Compound & Space group & Functional & K/μ & Longitudinal speed of sound [km/s] & Transverse sound velocity [km/s] & Debye velocity [km/s] & Debye temperature θD [K] & κL,min [W m-1 K-1] \\
\hline
Ca3CrN3 & Cmcm, orthorhombic & DFT (r2SCAN) & 1.69 & 7.13 & 4.10 & 4.55 & 545 & 1.4 \\